Computed values

| Crystal | Space group | Theory | Result |
|---|---|---|---|
| film of Aea2 Si2CN4 (100) on F-43m SiC (110) | - | r²SCAN+rVV10 with HSE06 band edges | valence offset (film less substrate) -0.692 eV; conduction offset (film less substrate) 2.85 eV |
| Cl5 Cs2 Hg1 Rb1 | Cmc21 | r²SCAN+rVV10 | nearest neighbours (Hg–Cl) 2.56 Å; nearest neighbours (Rb–Cl) 3.21 Å; nearest neighbours (Cs–Cl) 3.32 Å |